First-principles data

Compound; Symmetry; Functional; Remark; Magnetic moment [μB/atom]
Nb4Cr3Cu3; P4/mmm; DFT (r2SCAN); the magnetic order is undecided; 0.28